1. C20H16N2O8 [P-1]: r2SCAN+rVV10 elastic constant (C11) 26.0 GPa, elastic constant (C12) 13.0 GPa, elastic constant (C13) 8.5 GPa, elastic constant (C22) 20.5 GPa, elastic constant (C23) 9.7 GPa, elastic constant (C33) 25.2 GPa
2. Al2Zn3Te6 [R3, rhombohedral]: r2SCAN+rVV10 and r2SCAN elastic constant (C11) 66.8 GPa, elastic constant (C12) 26.4 GPa, elastic constant (C13) 18.6 GPa, elastic constant (C33) 91.2 GPa, elastic constant (C44) 18.6 GPa, elastic constant (C14) 0.1 GPa
3. Ho4O4(BO3)Cl [P21/c]: r2SCAN elastic constant (C44) 99.0 GPa, elastic constant (C55) 36.2 GPa, elastic constant (C66) 35.7 GPa, elastic constant (C15) -8.5 GPa, elastic constant (C25) -11.6 GPa, elastic constant (C35) -32.9 GPa
4. PtGaAl4 [I41/amd]: r2SCAN elastic constant (C11) 157 GPa, elastic constant (C12) 82.8 GPa, elastic constant (C13) 79.9 GPa, elastic constant (C33) 174 GPa, elastic constant (C44) 73.9 GPa, elastic constant (C66) 76.5 GPa